Simulation summary

Within r2SCAN + SOC, monoclinic TlBS3 [P21/c] is found to have a S (undoped, second-best conducting axis, 900 K) of -600 μV/K.